Computed values

compound & space group & case & method & remark & result \\
\hline
ordered Y$_{2}$Se$_{0.25}$S$_{0.75}$ & R$\bar{3}$m & - & HSE & - & calculated VBM–CBM gap 0.0 eV \\
MgNiF6 & R-3m & - & r²SCAN with spin–orbit coupling & - & spin splitting of the valence band 0.00 meV; valence-band spin-splitting coefficient α 0.00 eV Å; spin-orbit-induced spin splitting in the conduction band 0.00 meV; conduction-band spin-splitting coefficient α 0.00 eV Å \\
PdSrSi$_{3}$ & I4mm & - & r²SCAN & - & imaginary part of the dielectric constant due to interband transitions at 0.5 eV 58; imaginary part of the dielectric constant due to interband transitions at 0.75 eV 47; imaginary part of the dielectric constant due to interband transitions at 1 eV 38; imaginary part of the dielectric constant due to interband transitions at 1.25 eV 25; imaginary part of the dielectric constant due to interband transitions at 1.5 eV 14; imaginary part of the dielectric constant due to interband transitions at 2 eV 11 \\
Ag$_{6}$Te$_{2}$Se & C2/c & - & r²SCAN+rVV10 & - & Bader volume averaged over Ag sites 19.1 Å³; Bader volume averaged over Te sites 31.2 Å³; Bader volume averaged over Se sites 25.2 Å³ \\
Ru$_{2}$AcB$_{2}$ & Fddd & - & r²SCAN & - & electron occupation of the 2p subshell per boron atom 2.3; occupied B 2p band center relative to the Fermi level -3.11 eV \\
Ir$_{3}$Si & I4/mcm & - & r²SCAN & without LO-TO splitting & highest Γ-point phonon frequency 433 cm^-1 \\
CdZnTe$_{2}$ (110) covered by Ti$_{5}$Si$_{3}$ & - & - & r²SCAN with HSE06 band edges & this method failed a lab check: a barrier's change between two contacts on one III–V crystal; this method failed a lab check: a barrier's change between two nitrides or other such compounds on Si or Ge & φ$_{Bn}$ 0.53 eV; φ$_{Bp}$ 0.95 eV \\
CdS0.4375Se0.5625/In0.125Ga0.875Sb on InAs(110) & - & - & HSE06 with spin–orbit coupling & this method failed a lab check: barrier for electrons & ΔE$_{c}$ (In$_{0.125}$Ga$_{0.875}$Sb relative to CdS$_{0.4375}$Se$_{0.5625}$) 0.643 eV \\
W$_{4}$VNb & P4/mmm & - & r²SCAN & - & bulk elastic modulus 274 GPa \\
Pt3Al & Pm-3m & +1.6% biaxial strain in the (110) plane, other dimensions held & vdW-DF3-opt2 & - & D(E) averaged from about 0.2 eV below to about 0.2 eV above E$_{F}$ 0.722 states/eV per atom; average electron speed at the Fermi level 3.781 10⁵ m/s; strain energy 11.71 meV per atom; average in-plane stress (σ$_{xx}$ + σ$_{yy}$)/2 (tensile > 0) 7.822 GPa \\
AlZn$_{2}$CuSe$_{4}$ & I$\bar{4}$2m & - & r²SCAN & - & maximum Pockels coefficient r$_{max}$ 1.93 pm/V; maximum electro-optic figure of merit n³r 33.7 pm/V; max. EO figure of merit n³r/ε$_{r}$ (ε$_{r}$ parallel to the field) 3.63 pm/V \\
MgGeIn$_{2}$O$_{5}$ & P3m1 & - & r²SCAN & doubtful: it includes the strain energy of another functional's geometry & formation enthalpy -1.6 eV per atom \\